Calculated properties

## tetragonal CsMo₂Br₆Cl in I4₁/amd
r2SCAN+U+rVV10 results
V/N: 30 A^3/atom

## YPdGa in Pnma
r2SCAN results
spin polarization P of the electric current (P < 0 for minority spin): 0.0 %
smallest principal plasma frequency: 3.08 eV
ωp (maximum over directions): 4.12 eV
ρλ figure of merit: 16.0 10⁻¹⁶ Ω m²
(ρλ)_min (best transport axis): 13.4 10⁻¹⁶ Ω m²
(ρλ)_max (worst axis): 25.0 10⁻¹⁶ Ω m²